Computed values

Task: estimate the PET-MAD-S 1.6 (machine-learned potential) result for Na2PdH6 (sodium palladium hydride) (Fm-3m) (+2% uniaxial strain along [001]).
Answer: cell volume per atom 11 Å^3/atom

Task: estimate the HSE06 result for CaPbC4N4S4 (C2).
Answer: frequency of the lowest Γ-point optical mode (negative values denote imaginary frequencies) 40.86 cm^-1

Task: estimate the r2SCAN+rVV10 result for ruthenium incorporated on the iron sublattice in FeNi5P (iron nickel phosphide) (P4/mmm) (1 in 4).
Answer: mean density of states in a window of roughly ±0.4 eV centred on E_F 0.578 states/eV per atom, spin polarisation in the vicinity of the Fermi level -22.54 %, net magnetic moment of the simulation cell (spin only) 19.31 Bohr magnetons and largest single-site spin moment (m_max) 3.403 Bohr magnetons

Q: What does r2SCAN with HSE06 band edges give for a sulfur vacancy in monoclinic NaSbS2 (in the growth that favours it most)?
A: The midgap formation energy is 0.83 eV.

Q: What does r2SCAN give for the (20-21) face of Hf2TaAlC2 (hafnium tantalum aluminum carbide) (P63/mmc)?
A: The specific surface energy is 2.2 J m-2.

Task: estimate the r2SCAN result for LaRu2Ga2B (lanthanum ruthenium gallium boride) (P4/mmm).
Answer: mean density of states in a window of roughly ±0.4 eV centred on E_F 0.316 states/eV per atom

Q: What does r2SCAN give for K3Li2CuF9 (potassium lithium copper fluoride) (P-3m1)?
A: The magnetic moment at the Cu site is 1.04 Bohr magnetons.

Task: estimate the r2SCAN result for Mg3HgS4 (P-43m) (at 4 GPa).
Answer: calculated minimum direct band gap 2.581 eV

Task: estimate the r2SCAN result for NbRuSb half-Heusler.
Answer: ΔH_f -0.5 eV/atom

Q: What does r2SCAN give for ScPtSi2 (scandium platinum silicide) (Cmcm)?
A: The K_0 is 144 GPa.

When GaS (P63/mmc) is measured, the bulk modulus is 37 GPa.
Task: estimate the r2SCAN+rVV10 result for GaS (gallium sulfide) (R3m).
Answer: wavenumber shift per unit pressure of the highest-lying mode 5.1 cm-1/GPa, Grüneisen parameter of the highest-frequency mode 0.40, minimum mode Grüneisen parameter for frequencies at or above 50 cm-1 0.17 and B_0 29 GPa

Q: What does PBEsol give for TiNiAl intermetallic (P63/mmc) (on the lattice of TiPdAl)?
A: The mean density of states in a window of roughly ±0.2 eV centred on E_F is 0.752 states/eV per atom, the arithmetic mean of the Voigt and Reuss shear moduli is 36.39 GPa, the aggregate Young's modulus Y (VRH) is 96.61 GPa, the C11 is 171.5 GPa, the C12 is 63.23 GPa and the C13 is 55.85 GPa.

Task: estimate the r2SCAN+rVV10 result for Bi8Se3 (bismuth selenide) (R-3m).
Answer: K_0 37 GPa

Q: What does r2SCAN+rVV10 give for an Al(110) contact to single-layer HfS2?
A: The unrelaxed interfacial cleavage energy is 0.737 J m-2, the interfacial spacing is 2.392 Å, the contact work function is 4.123 eV and the VL shift on addition of the two-dimensional layer is 0.919 eV.

Q: What does PET-OMat-S (machine-learned potential) give for BaAgGa3 intermetallic (I4mm)?
A: The arithmetic mean of the Voigt and Reuss shear moduli is 22.89 GPa, the aggregate Young's modulus Y (VRH) is 58.43 GPa, the C11 is 74.49 GPa, the C12 is 21.12 GPa, the C13 is 31.52 GPa and the C33 is 75.99 GPa.

Task: estimate the r2SCAN result for Zr3Co2Ir intermetallic (Cmmm).
Answer: bare conduction-electron plasma energy E_p 4.36 eV, minimum unscreened plasma energy over polarizations 3.69 eV, lowest plasmon excitation energy 14.91 eV, solar absorptance α_s (opaque) 47 %, visible light transmittance of a 10 nm film 25 % and hyperbolic window width 0.00 eV